DFT results

We ran DFT-r2SCAN on hexagonal Zr₃PtCu₂Al₃ [P6̄2m] and found that its absorption of a small sphere in water (400 to 700 nm) is 15 μm²/μm³ and its absorption of a small sphere in water (700 to 1350 nm) is 5.0 μm²/μm³. We ran DFT-r2SCAN on monoclinic SrCuS₂O₆ [P2₁] and found that its energy above competing phases is 46 meV/atom. When Pm-3m LaSn3(100) on Fm-3m NaF(100) is calculated with r2SCAN+rVV10 (remark: this method failed a lab check: work of separation), the work of separation is 0.386 J/m². We ran r2SCAN+U on triclinic NiWSiO₆ [P1̄] and found that its formation energy is -2.26 eV per atom. We ran DFT-r2SCAN on hexagonal Y₃Ir₂PdAl₃ [P6̄2m] and found that its colour CIELAB (L*) is 75, its colour CIELAB (a*) is 2, its colour CIELAB (b*) is -4 and its colour CIELAB (C*) is 5. We ran DFT-r2SCAN on monoclinic La₃RhSi₃ [C2/m] and found that its states at the Fermi level per eV per atom of its element (La 5d) is 0.80, its states at the Fermi level per eV per atom of its element (La 4f) is 0.082, its states at the Fermi level per eV per atom of its element (Rh 4d) is 0.56 and its states at the Fermi level per eV per atom of its element (Si 3p) is 0.37. We ran r2SCAN+rVV10 on monoclinic C₈H₈O₁₄P₂Sn₄ [P2₁/c] and found that its field gradient Vzz (P) is -2.86 ×10²¹ V/m² and its field gradient's asymmetry (P) is 0.17. We ran r2SCAN+rVV10 on triclinic C₈H₆N₄OS [P1̄] and found that its hole mass (at 21° from [110]) is 3.5 m_e, its hole mass (at 8° from [1−10]) is 11 m_e and its hole mass (at 6° from c) is 23 m_e. We ran DFT-r2SCAN on Co3Sn2 [P4/mmm] and found that its largest spin moment on one atom is 2.117 μB. When tetragonal FeRh₂Pt₆ [P4₂/mnm] is calculated with r2SCAN + spin-orbit coupling, the magnetic anisotropy constant is -1.13 MJ/m³, the magnetic anisotropy energy is -0.93 meV per magnetic atom and the spin magnetisation is 0.51 T. We ran r2SCAN+rVV10 on rhombohedral PtO₂N₂ [R3̄m] and found that its mean phonon frequency (Pt) is 202 cm-1, its mean phonon frequency (O) is 535 cm-1 and its mean phonon frequency (N) is 497 cm-1. When orthorhombic TiTaNbMo [Imm2] is calculated with DFT-r2SCAN, the field gradient Vzz (Ti) is -0.87 ×10²¹ V/m², the field gradient's asymmetry (Ti) is 0.16, the quadrupole coupling size (Ti) is 5.19 MHz, the highest NQR line (Ti) is 1.11 MHz, the field gradient Vzz (Ta) is -10.5 ×10²¹ V/m² and the field gradient's asymmetry (Ta) is 0.40.